orthorhombic YZrGa3 intermetallic [Cmcm, #63]; r²SCAN; g(E_F): 0.39 per eV per atom
Ba4GdTc3O12 [C2/m]; r²SCAN; g(E_F): 0.20 per eV per atom
rhombohedral Sc4Rh2PtGa intermetallic [R-3m, #166]; r²SCAN; g(E_F): 0.47 per eV per atom
cubic ZnAl3 intermetallic [Pm-3m, #221]; r²SCAN; g(E_F): 0.35 per eV per atom